CeTl₂Sn [P4/mmm] was studied in r2SCAN, where its absorption of a small sphere in water (400 to 700 nm) equals 16 μm²/μm³ and its absorption of a small sphere in water (700 to 1350 nm) equals 3.6 μm²/μm³.
Within r2SCAN+rVV10, BiSc₄Te₃ [Cmmm] is found to have an absorption of a small sphere in water (400 to 700 nm) of 15 μm²/μm³ and an absorption of a small sphere in water (700 to 1350 nm) of 16 μm²/μm³.
Within r2SCAN, Ag₄Zn₃Al₂ [P-1] is found to have an absorption of a small sphere in water (400 to 700 nm) of 10 μm²/μm³ and an absorption of a small sphere in water (700 to 1350 nm) of 3.9 μm²/μm³.
WPd₁₂Ga₃ [P4/mmm] was studied in r2SCAN, where its absorption of a small sphere in water (400 to 700 nm) equals 11 μm²/μm³ and its absorption of a small sphere in water (700 to 1350 nm) equals 2.9 μm²/μm³.
Within r2SCAN, Y2Pt4GaSn3 [P-4m2] is found to have an absorption of a small sphere in water (400 to 700 nm) of 21 μm²/μm³ and an absorption of a small sphere in water (700 to 1350 nm) of 7.3 μm²/μm³.
Within r2SCAN, Ba4PtCu3 [Pmm2] is found to have an absorption of a small sphere in water (400 to 700 nm) of 25 μm²/μm³ and an absorption of a small sphere in water (700 to 1350 nm) of 8.4 μm²/μm³.
Within r2SCAN, TiNiP [P21/m] is found to have an absorption of a small sphere in water (400 to 700 nm) of 13 μm²/μm³ and an absorption of a small sphere in water (700 to 1350 nm) of 4.7 μm²/μm³.
Within r2SCAN, V₃As₂ [P4/m] is found to have an absorption of a small sphere in water (400 to 700 nm) of 13 μm²/μm³ and an absorption of a small sphere in water (700 to 1350 nm) of 4.9 μm²/μm³.